Calculated properties

Within HSE06, HfTiCN (space group P2/m) is found to have a volume of the unit cell (8 atoms) of 86.77 Å³.
Within r2SCAN, TiV<sub>5</sub>Mo<sub>2</sub> (space group #139) is found to have a unit-cell volume (Z = 2) of 227.4 Å³.
Within BLYP, Be<sub>2</sub>RuH<sub>6</sub> (space group #225) is found to have a cell volume V of 229.8 Å³, a number of formula units Z of 4 and a volume per atom of 6.382 Å³.
Within PBEsol, K2SnHfTe4 (space group P2/m, No. 10) is found to have a cell volume (8 atoms) of 265.7 Å³ and a volume per atom of 33.22 Å³.